Task: estimate the DFT-r2SCAN result for hexagonal Mn2Si (P-62m, hexagonal).
Answer: nearest neighbours (Mn–Si) 2.34 Å

Task: estimate the DFT-r2SCAN result for tetragonal Ga3CoTi4 (P4/mmm, tetragonal).
Answer: nearest neighbours (Ti–Co) 2.56 Å and nearest neighbours (Ti–Ga) 2.78 Å

Q: What does DFT-r2SCAN give for trigonal Ga2V4CN (P-3m1, trigonal)?
A: The nearest neighbours (V–N) is 1.99 Å, the nearest neighbours (V–C) is 2.01 Å and the nearest neighbours (V–Ga) is 2.68 Å.

Task: estimate the DFT-r2SCAN result for tetragonal SnZn3Pd4Ba2 (P-4m2, tetragonal).
Answer: nearest neighbours (Pd–Zn) 2.59 Å, nearest neighbours (Pd–Sn) 2.67 Å and nearest neighbours (Ba–Pd) 3.39 Å

Task: estimate the DFT-r2SCAN result for orthorhombic Pt2MgBa2 (Immm, orthorhombic).
Answer: nearest neighbours (Mg–Pt) 2.71 Å and nearest neighbours (Ba–Pt) 3.35 Å

Q: What does DFT-r2SCAN give for tetragonal Al2Pd9Sr (I4_1/amd, tetragonal)?
A: The nearest neighbours (Pd–Al) is 2.57 Å and the nearest neighbours (Sr–Pd) is 3.29 Å.

Task: estimate the DFT-r2SCAN result for orthorhombic Zn6Cu5Pd (Cmmm, orthorhombic).
Answer: nearest neighbours (Cu–Zn) 2.53 Å and nearest neighbours (Pd–Zn) 2.59 Å

Task: estimate the DFT-r2SCAN result for RbRu(SO4)2 (C2/m).
Answer: nearest neighbours (S–O) 1.45 Å, nearest neighbours (Ru–O) 2.03 Å and nearest neighbours (Rb–O) 2.97 Å

Q: What does DFT-r2SCAN give for rhombohedral Hf3PuNa4S8 (R-3m, rhombohedral)?
A: The nearest neighbours (Hf–S) is 2.60 Å, the nearest neighbours (Pu–S) is 2.74 Å and the nearest neighbours (Na–S) is 2.75 Å.

Q: What does r²SCAN+rVV10 give for trigonal ZrCdI6 (P-31m, trigonal)?
A: The nearest neighbours (Zr–I) is 2.88 Å and the nearest neighbours (Cd–I) is 2.98 Å.

Q: What does DFT-r2SCAN give for orthorhombic AlZnHf (Imma, orthorhombic)?
A: The nearest neighbours (Zn–Zn) is 2.58 Å, the nearest neighbours (Zn–Al) is 2.60 Å and the nearest neighbours (Hf–Al) is 3.03 Å.

Task: estimate the r²SCAN+rVV10 result for monoclinic C17H12FNO3 (P2_1, monoclinic).
Answer: nearest neighbours (C–H) 1.08 Å, nearest neighbours (C–O) 1.20 Å, nearest neighbours (C–N) 1.32 Å, nearest neighbours (C–F) 1.35 Å and nearest neighbours (C–C) 1.36 Å

Q: What does DFT-r2SCAN give for ScPd2Ag (P4/mmm)?
A: The nearest neighbours (Sc–Pd) is 2.79 Å and the nearest neighbours (Pd–Ag) is 2.82 Å.

Q: What does DFT-r2SCAN give for triclinic Pt6BaSi4 (P1, triclinic)?
A: The nearest neighbours (Pt–Si) is 2.28 Å and the nearest neighbours (Ba–Pt) is 3.16 Å.

Q: What does r²SCAN+rVV10 give for Cs2Pb2S3 (P21/c)?
A: The nearest neighbours (Pb–S) is 2.66 Å and the nearest neighbours (Cs–S) is 3.44 Å.

Q: What does DFT-r2SCAN give for tetragonal BiIn9Mg2 (P4/mmm, tetragonal)?
A: The nearest neighbours (In–Bi) is 3.21 Å, the nearest neighbours (In–In) is 3.21 Å and the nearest neighbours (Mg–In) is 3.21 Å.

Q: What does DFT-r2SCAN give for orthorhombic RbSeO3F (Pnma, orthorhombic)?
A: The nearest neighbours (Se–O) is 1.61 Å, the nearest neighbours (Se–F) is 1.78 Å and the nearest neighbours (Rb–O) is 2.93 Å.

Q: What does DFT-r2SCAN give for hexagonal PdYP (P6_3/mmc, hexagonal)?
A: The nearest neighbours (Pd–P) is 2.40 Å, the nearest neighbours (Y–P) is 3.00 Å and the nearest neighbours (Y–Pd) is 3.00 Å.

Task: estimate the DFT-r2SCAN result for orthorhombic Ni2Ca3Ge8 (Cmmm, orthorhombic).
Answer: nearest neighbours (Ni–Ge) 2.35 Å, nearest neighbours (Ge–Ge) 2.44 Å and nearest neighbours (Ca–Ge) 3.17 Å

Task: estimate the r²SCAN+rVV10 result for monoclinic C4H2CdN2O2 (C2/c, monoclinic).
Answer: nearest neighbours (C–H) 1.08 Å, nearest neighbours (C–O) 1.29 Å, nearest neighbours (C–N) 1.33 Å and nearest neighbours (Cd–N) 2.26 Å

Q: What does DFT-r2SCAN give for monoclinic GaCu2Sr2 (C2/c, monoclinic)?
A: The nearest neighbours (Cu–Ga) is 2.50 Å and the nearest neighbours (Sr–Cu) is 3.19 Å.

Task: estimate the DFT-r2SCAN result for tetragonal AlPt6Y (P4/mmm, tetragonal).
Answer: nearest neighbours (Pt–Al) 2.72 Å, nearest neighbours (Pt–Pt) 2.72 Å and nearest neighbours (Y–Pt) 2.84 Å

Q: What does r²SCAN+rVV10 give for monoclinic Au2Ca6NS (P2_1/c, monoclinic)?
A: The nearest neighbours (Ca–N) is 2.40 Å, the nearest neighbours (Ca–S) is 2.74 Å and the nearest neighbours (Ca–Au) is 3.02 Å.

Q: What does r²SCAN+rVV10 give for triclinic C16H17NO5S (P-1, triclinic)?
A: The nearest neighbours (C–H) is 1.08 Å, the nearest neighbours (C–N) is 1.16 Å, the nearest neighbours (C–O) is 1.21 Å, the nearest neighbours (C–C) is 1.34 Å and the nearest neighbours (O–S) is 1.48 Å.

Task: estimate the DFT-r2SCAN result for orthorhombic Sn2InRu (Cmcm, orthorhombic).
Answer: nearest neighbours (Ru–Sn) 2.76 Å and nearest neighbours (Ru–In) 2.79 Å

Task: estimate the DFT-r2SCAN result for orthorhombic ThCrSe3 (Pnma, orthorhombic).
Answer: nearest neighbours (Cr–Se) 2.54 Å and nearest neighbours (Th–Se) 2.92 Å

Task: estimate the DFT-r2SCAN result for Tl (Fm-3m).
Answer: nearest neighbours (Tl–Tl) 3.48 Å

Q: What does r²SCAN+rVV10 give for tetragonal Au2BaSb2 (P4/nmm, tetragonal)?
A: The nearest neighbours (Au–Sb) is 2.70 Å and the nearest neighbours (Ba–Au) is 3.60 Å.

Task: estimate the DFT-r2SCAN result for Fe4Co8AlSi3 (R-3m).
Answer: nearest neighbours (Fe–Co) 2.38 Å, nearest neighbours (Co–Si) 2.39 Å and nearest neighbours (Co–Al) 2.45 Å

Task: estimate the DFT-r2SCAN result for Ni6Ga5 (C2/m).
Answer: nearest neighbours (Ni–Ga) 2.35 Å and nearest neighbours (Ni–Ni) 2.46 Å

Task: estimate the DFT-r2SCAN result for monoclinic GaPdLi4O6 (C2, monoclinic).
Answer: nearest neighbours (Pd–O) 1.97 Å, nearest neighbours (Ga–O) 1.98 Å and nearest neighbours (Li–O) 2.04 Å

Task: estimate the DFT-r2SCAN result for tetragonal Ga4Pt3IrSr2 (P-4m2, tetragonal).
Answer: nearest neighbours (Ir–Ga) 2.52 Å, nearest neighbours (Pt–Ga) 2.52 Å and nearest neighbours (Sr–Ga) 3.30 Å